Crystal	Symmetry	Case	Theory	Result
tetragonal La2MgPd3Sn4	P-4m2, no. 115	-	DFT-r2SCAN	plasma frequency 4.29 eV; rms Fermi velocity 6.39 ×10⁵ m/s; resistivity times mean free path 17.8 ×10⁻¹⁶ Ω m²; lowest plasma frequency 3.18 eV; highest plasma frequency 4.75 eV; resistivity times mean free path along best axis 14.6 ×10⁻¹⁶ Ω m²
orthorhombic Cd2ZnTe2Se	Cmc2_1, no. 36	fluorine incorporated on the selenium sublattice (FSe), in the growth regime where the defect forms most readily	r²SCAN+rVV10 with HSE06 band edges	formation energy with Fermi level at valence band top (charge +1) 0.30 eV; formation energy with Fermi level at valence band top (charge 0) 1.89 eV; formation energy with Fermi level at valence band top (charge -1) 2.70 eV
4H-SiC	-	complex formed by fluorine incorporated on the carbon sublattice and boron incorporated on the carbon sublattice (FC–BC)	DFT-HSE06	metastable transition level above valence band (+2/+1) 1.60 eV; metastable transition level below conduction band (+2/+1) 1.54 eV; metastable transition level above valence band (+1/0) 1.31 eV; metastable transition level below conduction band (+1/0) 1.83 eV
orthorhombic LaCoGe2	Cmmm, no. 65	-	DFT-r2SCAN	resistivity times mean free path along worst axis 90.7 ×10⁻¹⁶ Ω m²
monoclinic CoTaO4	P2/c, no. 13	-	r²SCAN+U	electron density of states mass 5.9 m_e; effective density of conduction states at 300 K 3.6e+20 per cm³; distance to the next conduction band 0.00 eV; hole mass 2.2 m_e; hole density of states mass 2.2 m_e; effective density of valence states at 300 K 8.2e+19 per cm³
tetragonal BaAuIn6	P4/mmm, no. 123	-	DFT-r2SCAN	energy of formation -0.43 eV/atom
orthorhombic FeIr3	Imm2, no. 44	-	DFT-r2SCAN	theoretical band gap with spin-orbit coupling 0.00 eV
orthorhombic Pt7Ag5	Pmm2, no. 25	-	DFT-r2SCAN	permittivity at 633 nm (ε1) -14; permittivity at 633 nm (ε2) 18